Simulation summary

crystal	symmetry	system	method	result
Cr1 Fr1 K2 O4	I-42m	-	r2SCAN+U shifted to the HSE06 gap	refractive index for 589 nm light polarised normal to the c axis 1.79; c-axis refractive index at 589 nm 1.77
Am1 Cs2 I6 Li1	Fm-3m	-	r2SCAN+rVV10	theoretical smallest direct gap 0.20 eV; theoretical fundamental gap including spin–orbit effects 0.13 eV
LiCdBO3 (lithium cadmium borate)	P-1	-	r2SCAN meta-GGA	bulk elastic modulus 87 GPa
BaSrZn2O2Se2	P3m1	(11-20) surface, ending in BaSrZn2O2Se2 over BaSrZn2O2Se2, from the bulk band edges	HSE06 hybrid DFT	surface ionization potential (IP) 4.90 eV
MnPt3Sb8	R-3	-	r2SCAN meta-GGA	logarithmic volume derivative of the magnetic moment 1.27; bulk modulus −V(∂P/∂V) 96.5 GPa
Ba2 Co1 Ir1	R3m	-	r2SCAN+rVV10	λ_dip (reflectance) 500 nm; R at the reflectance dip 38 %
YbMnO3	P63cm	-	r2SCAN+U	depth of the other spin channel's band edge below the valence band maximum 0.02 eV; onset of opposite-spin states above the bottom of the conduction band 0.51 eV
ZrFeCoSn	F-43m	-	r2SCAN meta-GGA	absorption cross section per particle volume (C_abs/V) for a small sphere immersed in water, 400 to 700 nm 9.9 μm²/μm³; absorption cross section per particle volume (C_abs/V) for a small sphere immersed in water, 700 to 1350 nm 6.1 μm²/μm³
B1 Na3 P2	P21/c	-	r2SCAN meta-GGA	stiffness matrix element C11 39.1 GPa; stiffness matrix element C12 25.5 GPa; stiffness matrix element C13 18.2 GPa; stiffness matrix element C22 36.5 GPa; stiffness matrix element C23 13.6 GPa; stiffness matrix element C33 46.5 GPa
pyrite-type CdS2	-	-	r2SCAN meta-GGA	G-modulus 26.4 GPa; Young modulus 70.0 GPa; lateral contraction ratio ν 0.33; density ρ 4.59 g/cc; bulk modulus −V(∂P/∂V) 66.9 GPa; elastic anisotropy index Aᵁ 0.03
C4 Ta1 W1 Zr2	P2/m	-	PET-OMat-S (machine-learned potential)	lowest ω_opt(Γ) (< 0 if imaginary) 87.91 cm⁻¹
C12H14N4O5	P-1	-	r2SCAN+rVV10	n(C 2p) per atom summed over filled states 2.5; barycentre of the filled part of the C 2p band referenced to the valence band edge Ev -5.65 eV; n(H 1s) per atom summed over filled states 0.5; barycentre of the filled part of the H 1s band referenced to the valence band edge Ev -7.18 eV; n(O 2p) per atom summed over filled states 4.8; barycentre of the filled part of the O 2p band referenced to the valence band edge Ev -4.64 eV